Calculated properties

NaLiBeGeSe4 (I-4, #82), uniaxial [001] strain of +0.5% / revTPSS / conduction-band effective mass: 0.68 m_0
chalcopyrite CdGeAs2 (I-42d) / GGA-PBEsol / V/N: 25.1 Å³/atom
ScRhSi (Pnma, #62) / r²SCAN / Drude plasma frequency: 2.7 eV / rms Fermi velocity √⟨v_F²⟩: 0.36 ×10⁶ m/s / total density of states at EF (spin up + spin down): 0.34 per eV per atom / electron-phonon coupling strength: 0.28 / transport electron-phonon coupling constant: 0.29 / phonon energy ħω where cumulative λtr(ω) reaches λtr/2: 21 meV
ScHBrCl (P63mc, #186) / r²SCAN+rVV10 / centre of gravity of the occupied Cl 3p states with respect to the top of the valence band: -3.09 eV
MgAg6In5 (C2/m, #12) / r²SCAN / DOS at EF: 0.35 per eV per atom
Ba3Au4Bi2 (C2/m, #12) / r²SCAN+rVV10 / calculated band gap Eg: 0.00 eV
ZnTe (F-43m), interstitial W / HSE / charge-state transition level (2+/3+) referenced to the VBM: 0.31 eV / charge-state transition level (2+/3+) under the CBM: 2.01 eV / charge-state transition level (+/2+) referenced to the VBM: 0.90 eV / charge-state transition level (+/2+) under the CBM: 1.42 eV / charge-state transition level (0/+) referenced to the VBM: 1.49 eV / charge-state transition level (0/+) under the CBM: 0.83 eV
Cs2CeSnSe4 (P2/m, #10) / r²SCAN+rVV10 shifted to the HSE06 gap / calculated excess of the optical onset over the energy gap: 0.16 eV / lowest photon energy with direct absorption coefficient α_dir ≥ 10 μm⁻¹: 1.35 eV / optical absorption coefficient for vertical transitions at a wavelength of 589 nm: 2.9 per μm / ideal PCE at 0.5 μm absorber thickness (direct transitions only): 22.6 %